Calculated properties

As1 La1 Ni1 P1 Rh1 [P4/nmm] by r²SCAN -> 3p-projected local density of states at the Fermi level per eV per phosphorus atom 0.24
Ag1 Cl6 Ge1 K1 [F-43m] by PET-OMat-S (machine-learned potential) -> lowest optical-branch frequency at the BZ center (negative for an imaginary mode) -89.01 cm⁻¹
Ir4NiSi2 [R-3m], +4.5% biaxial strain in the (0001) plane by r²SCAN -> lowest optical-branch frequency at the BZ center (negative for an imaginary mode) 90.19 cm⁻¹
CaP2N4 [Cc] by r²SCAN -> second-order elastic constant C46 -8.4 GPa
Ca4 Mn3 O12 Sb1 [P-1] by r²SCAN+U -> cell volume per atom 11.0 Å3/atom
O12 Pu7 [R-3] by r²SCAN+U -> 6d-projected local density of states at the Fermi level per eV per plutonium atom 0.030, 5f-projected local density of states at the Fermi level per eV per plutonium atom 2.10, 2p-projected local density of states at the Fermi level per eV per oxygen atom 0.055
Br9 Ca2 Cs3 Tl1 [P-3m1] by r²SCAN+rVV10 -> net spin moment 0.00 Bohr magnetons per atom
Ba1 C1 I1 N1 O1 [Pnma], CB electrons by r²SCAN+SOC -> absolute Seebeck coefficient S(T = 300 K) at doping level N = 1e+18 cm⁻³ -477 μV K⁻¹, absolute Seebeck coefficient S(T = 300 K) at doping level N = 1e+19 cm⁻³ -282 μV K⁻¹, absolute Seebeck coefficient S(T = 300 K) at doping level N = 1e+20 cm⁻³ -115 μV K⁻¹, absolute Seebeck coefficient S(T = 300 K) at doping level N = 1e+21 cm⁻³ -56 μV K⁻¹
Ag1 Al1 S4 Zn2 [I-42m] by r²SCAN -> NLO coefficient d_powder 6.10 pm/V, maximum SHG coefficient d for parallel pump and harmonic polarizations 8.33 pm/V, Miller coefficient 0.071 pm/V
N1 Sb1 Sn1 Y4 [Cmcm] by r²SCAN+rVV10 -> cell volume per atom 24.6 Å3/atom
Ba1 Ga2 Rh1 [Cmcm] by r²SCAN -> mean Ba Bader volume 27.9 Å3, mean Rh Bader volume 22.8 Å3, mean Ga Bader volume 20.9 Å3
Bi1 O3 Sc1 [R3c], point defect N_O, at the chemical potential limit most favorable to the defect by r²SCAN with HSE06 band edges (remark: further charges may be stable) -> defect formation energy of the +3 charge state for EF at the valence band edge 0.11 eV, defect formation energy of the +2 charge state for EF at the valence band edge 1.84 eV, defect formation energy of the +1 charge state for EF at the valence band edge 2.64 eV, defect formation energy of the 0 charge state for EF at the valence band edge 3.77 eV, defect formation energy of the -1 charge state for EF at the valence band edge 5.13 eV
Ba2 N1 Pt1 Sb1 [P4/mmm] by r²SCAN+rVV10 -> nearest-neighbour bond length d(Pt–N) 1.88 angstrom, nearest-neighbour bond length d(Ba–N) 3.01 angstrom, nearest-neighbour bond length d(Ba–Sb) 3.55 angstrom
Fe2B (101) [I4/mcm] covered by LaCu2 (10-11) [P6/mmm] by r²SCAN+rVV10 -> work per unit area to separate the interface into two free surfaces 2.90 J m⁻², closest atomic contact across the interface 2.07 angstrom, contact potential difference Φ(LaCu2) − Φ(Fe2B) -1.39 eV
Br6 Cs1 In1 V1 [P312] by r²SCAN+U+rVV10 -> E(VB) − E(VB−1) in the spin channel of the valence-band maximum 0.02 eV
LaGaSe2 [Pm] by r²SCAN -> NLO coefficient d_powder 35.8 pm/V, maximum SHG coefficient d for parallel pump and harmonic polarizations 50.5 pm/V, Miller coefficient 0.029 pm/V
Cu1 Pd1 S3 Sb1 [P212121], point defect Pd_Cu by HSE06 -> donor level (+1/0) above Ev 0.16 eV, donor ionization energy (+1/0) 1.18 eV, acceptor ionization energy (0/-1) 0.82 eV, acceptor level (0/-1) below Ec 0.52 eV
wurtzite-stannite Cu2CdGeS4 [Pmn21], In on Cd's site by DD-RSH-CAM -> donor level (+1/0) above Ev 2.06 eV, donor ionization energy (+1/0) 0.17 eV, acceptor ionization energy (0/-1) 2.10 eV, acceptor level (0/-1) below Ec 0.14 eV
In2 Mg1 Sc2 [P4/mbm] by r²SCAN -> electronic density of states at the Fermi level N(EF) 0.65 per eV per atom
Ag1 Nb1 S3 [Cmcm] by HSE06+SOC -> Seebeck coefficient at zero doping and 300 K with 1/τ(E) ∝ DOS(E) 56 μV K⁻¹, Seebeck coefficient at zero doping and 600 K with 1/τ(E) ∝ DOS(E) 55 μV K⁻¹, Seebeck coefficient at zero doping and 900 K with 1/τ(E) ∝ DOS(E) 58 μV K⁻¹
Ba1 Cs1 P1 [F-43m] by SCAN+rVV10 -> cell volume per atom 41.1 Å3/atom
layered Li2MnO3 [C2/m], at 300 K by r²SCAN+U -> 50% quantile of the κL-weighted phonon frequency distribution 124 cm⁻¹, 90% quantile of the κL-weighted phonon frequency distribution 305 cm⁻¹
Ba1 In1 Nb1 O6 Sr1 [F-43m] by r²SCAN shifted to the HSE06 gap -> zero-frequency electronic refractive index 2.04, ε∞ 4.15, refractive index at 589 nm 2.08, Abbe number 33, direct-transition absorption onset at α = 1 × 10⁴ cm⁻¹ 5.30 eV, calculated absorption onset energy minus bandgap 0.12 eV
In3AlN3Sb [P3m1], on the lattice of In3AlN3As by HSE06 -> lowest optical-branch frequency at the BZ center (negative for an imaginary mode) 33.55 cm⁻¹
K2 Pd1 S2 [Cmc21] by TPSS (remark: doubtful) -> direction-averaged hole mass mh (harmonic mean) 1.636 mₑ
Hg1 In4 Se9 Zn2 [P1], (100) surface by r²SCAN+rVV10 -> surface energy per unit area 0.58 J m⁻²
B6 Ba2 Ca1 O12 [R-3], hole-type charge carriers by HSE06+SOC -> absolute Seebeck coefficient S(T = 900 K) at doping level N = 1e+18 cm⁻³ 783 μV K⁻¹, absolute Seebeck coefficient S(T = 900 K) at doping level N = 1e+19 cm⁻³ 585 μV K⁻¹, absolute Seebeck coefficient S(T = 900 K) at doping level N = 1e+20 cm⁻³ 386 μV K⁻¹, absolute Seebeck coefficient S(T = 900 K) at doping level N = 1e+21 cm⁻³ 184 μV K⁻¹
Immm Rb2PtS2(011) on Fm-3m Mg2Si(110) by r²SCAN+rVV10 -> work per unit area to separate the interface into two free surfaces 0.491 J m⁻², closest atomic contact across the interface 2.75 angstrom, interface dipole -2.68 eV
Ag1 Fr1 O1 [I4/mmm] by r²SCAN+rVV10 -> in-plane electron effective mass m*ab 0.31 mₑ, electron effective mass along c 2.7 mₑ
HfZrO4 [Pc], Al on Zr's site next to W on Hf's site, an ordered alloy by PBE0 -> double donor level (+2/+1) above Ev 1.12 eV, donor level (+1/0) above Ev 3.73 eV, acceptor ionization energy (0/-1) 4.14 eV, double acceptor level (-1/-2) above Ev 5.07 eV, triple acceptor level (-2/-3) above Ev 5.48 eV
Bi2 Ca1 O5 [Cmcm], CB electrons by r²SCAN+SOC (remark: The undoped crystal's own electrons and holes change the coefficient by 10 μV/K or more up to 10²¹ per cm³ at 300 K, up to 10²¹ at 600 K and up to 10²¹ at 900 K, and the second set's often at heavier doping and lower temperature too. Those values hang on the overlap, and on giving electrons and holes the same relaxation time. r2SCAN can close a real gap. HSE06 gives these bands no gap) -> absolute Seebeck coefficient S(T = 300 K) at doping level N = 1e+18 cm⁻³ -3 μV K⁻¹, absolute Seebeck coefficient S(T = 300 K) at doping level N = 1e+19 cm⁻³ -3 μV K⁻¹, absolute Seebeck coefficient S(T = 300 K) at doping level N = 1e+21 cm⁻³ -1 μV K⁻¹
YPd2Sb [Fm-3m] by r²SCAN+SOC (remark: The undoped crystal's own electrons and holes change the coefficient by 10 μV/K or more up to 10²¹ per cm³ at 300 K, up to 10²¹ at 600 K and up to 10²¹ at 900 K, and the second set's often at heavier doping and lower temperature too. Those values, of which some even have their sign reversed, hang on the overlap, and on giving electrons and holes the same relaxation time. HSE06 gives these bands no gap) -> Seebeck coefficient at zero doping and 300 K with 1/τ(E) ∝ DOS(E) -14 μV K⁻¹, Seebeck coefficient at zero doping and 600 K with 1/τ(E) ∝ DOS(E) -21 μV K⁻¹, Seebeck coefficient at zero doping and 900 K with 1/τ(E) ∝ DOS(E) -25 μV K⁻¹